Calculated properties

FePd6Pt2 (#136); r²SCAN; net moment 6.40 μB/formula unit